compound	symmetry	method	result
orthorhombic Y5Si2As2	Cmce, No. 64	DFT (r2SCAN)	field gradient Vzz (Si) 3.25 ×10²¹ V/m²; field gradient's asymmetry (Si) 0.08; field gradient Vzz (As) -2.19 ×10²¹ V/m²; field gradient's asymmetry (As) 0.76; quadrupole coupling size (As) 16.5 MHz; highest NQR line (As) 9.00 MHz
monoclinic MnPuCl6	C2/m, No. 12	r2SCAN+U+rVV10	field gradient Vzz (Mn) 2.54 ×10²¹ V/m²; field gradient's asymmetry (Mn) 0.29; quadrupole coupling size (Mn) 20.3 MHz; highest NQR line (Mn) 5.99 MHz
orthorhombic SrLaO2I	Cmcm, No. 63	r2SCAN+rVV10	field gradient Vzz (Sr) 9.46 ×10²¹ V/m²; field gradient's asymmetry (Sr) 0.14; quadrupole coupling size (Sr) 69.8 MHz; highest NQR line (Sr) 11.6 MHz; field gradient Vzz (La) 17.7 ×10²¹ V/m²; field gradient's asymmetry (La) 0.16
orthorhombic SrMg5Ge3	Cmcm, No. 63	DFT (r2SCAN)	field gradient Vzz (Sr) 4.38 ×10²¹ V/m²; field gradient's asymmetry (Sr) 0.32; quadrupole coupling size (Sr) 32.3 MHz; highest NQR line (Sr) 5.34 MHz
tetragonal SrAgF4	I4/mcm, No. 140	DFT (r2SCAN)	field gradient Vzz (F) 9.49 ×10²¹ V/m²; field gradient's asymmetry (F) 0.13
hexagonal ordered Sc5Sb1.5As1.5	P-62m, No. 189	DFT (r2SCAN)	field gradient Vzz (Sb) 7.89 ×10²¹ V/m²; field gradient's asymmetry (Sb) 0.05; quadrupole coupling size (Sb) 104 MHz; highest NQR line (Sb) 31.1 MHz; field gradient Vzz (As) 4.14 ×10²¹ V/m²; field gradient's asymmetry (As) 0.14
Li4CaP2	R-3m	DFT (r2SCAN)	field gradient Vzz (Ca) -0.61 ×10²¹ V/m²; field gradient's asymmetry (Ca) 0.00; quadrupole coupling size (Ca) 0.602 MHz; highest NQR line (Ca) 0.129 MHz; field gradient Vzz (P) 1.41 ×10²¹ V/m²; field gradient's asymmetry (P) 0.00
monoclinic Cs2K4Be2O5	C2/m, No. 12	DFT (r2SCAN)	field gradient Vzz (Cs) 14.7 ×10²¹ V/m²; field gradient's asymmetry (Cs) 0.84; quadrupole coupling size (Cs) 1.22 MHz; highest NQR line (Cs) 0.242 MHz; field gradient Vzz (Be) 1.21 ×10²¹ V/m²; field gradient's asymmetry (Be) 0.23
orthorhombic Eu2SnO4	Pbam, No. 55	DFT (r2SCAN)	field gradient Vzz (Eu) -17.5 ×10²¹ V/m²; field gradient's asymmetry (Eu) 0.04; quadrupole coupling size (Eu) 381 MHz; highest NQR line (Eu) 114 MHz; field gradient Vzz (Sn) -12.4 ×10²¹ V/m²; field gradient's asymmetry (Sn) 0.87
Ra3SiO5	I4/mcm	DFT (r2SCAN)	field gradient Vzz (Si) -0.70 ×10²¹ V/m²; field gradient's asymmetry (Si) 0.00
tetragonal La5Au2Ga	I4/mcm, No. 140	DFT (r2SCAN)	field gradient Vzz (Ga) -0.59 ×10²¹ V/m²; field gradient's asymmetry (Ga) 0.00; quadrupole coupling size (Ga) 2.44 MHz; highest NQR line (Ga) 1.22 MHz
orthorhombic TaPdTe5	Cmcm, No. 63	r2SCAN+rVV10	field gradient Vzz (Pd) -2.00 ×10²¹ V/m²; field gradient's asymmetry (Pd) 0.39; quadrupole coupling size (Pd) 31.9 MHz; highest NQR line (Pd) 9.30 MHz; field gradient Vzz (Ta) -7.86 ×10²¹ V/m²; field gradient's asymmetry (Ta) 0.48